DFT results

Crystal	Space group	Method	Remark	Result
RuIr₅	C2/m	DFT-LDA	-	cell volume (Z = 2) 164.5 Å³
Ta₃NbVN₅	P3m1	r²SCAN-L	-	cell volume (10 atoms) 104.9 Å³
BaCdIrZn₆	P3m1	HISS	-	cell volume (Z = 1) 172.5 Å³
ScTe	P4/nmm	r²SCAN+rVV10	-	cell volume 100.3 Å³; number of atoms in the cell 4
Zn₂AuInTe₄	I4̄2m	HSEsol	-	cell volume 479.4 Å³; number of formula units Z 2
ordered GeS₁.₅Se₀.₅	P1	PET-MAD-S 1.6+D3(BJ) (machine-learned potential)	doubtful: it relaxed to a cell whose proportions differ from the given one's by over 8%	cell volume 165.5 Å³; number of atoms in the cell 6
Cd₄HgSe₅	P6₃mc	MACE-MPA-0+D3(BJ) (machine-learned potential)	-	cell volume 582.3 Å³; number of formula units Z 2
HfWN₂	P6̄	GGA-PBEsol	-	cell volume (12 atoms) 136.1 Å³; volume per atom 11.34 Å³
ScPtCuZn	F4̄3m	r²SCAN+SOC	-	cell volume 243.9 Å³; number of formula units Z 4
ordered Ge₁.₅Si₀.₅C	P3m1	DFT-LDA	-	cell volume 87.18 Å³; number of atoms in the cell 6
SrF	Fm-3m	GGA-PBE	-	cell volume (8 atoms) 179.3 Å³
B2 RhAl	Pm3̄m	r2SCAN meta-GGA	-	cell volume 26.40 Å³; number of formula units Z 1; volume per atom 13.20 Å³